Q: What does r2SCAN give for Nb10Si7 (No. 162)?
A: The imaginary part of the dielectric constant due to interband transitions at 0.5 eV is 72, the imaginary part of the dielectric constant due to interband transitions at 0.75 eV is 58, the imaginary part of the dielectric constant due to interband transitions at 1 eV is 42, the imaginary part of the dielectric constant due to interband transitions at 1.25 eV is 36, the imaginary part of the dielectric constant due to interband transitions at 1.5 eV is 31 and the imaginary part of the dielectric constant due to interband transitions at 2 eV is 22.

Q: What does r2SCAN give for Sc2Fe3Cu (No. 194)?
A: The imaginary part of the dielectric constant due to interband transitions at 0.5 eV is 81, the imaginary part of the dielectric constant due to interband transitions at 0.75 eV is 65, the imaginary part of the dielectric constant due to interband transitions at 1 eV is 42, the imaginary part of the dielectric constant due to interband transitions at 1.25 eV is 30, the imaginary part of the dielectric constant due to interband transitions at 1.5 eV is 25 and the imaginary part of the dielectric constant due to interband transitions at 2 eV is 18.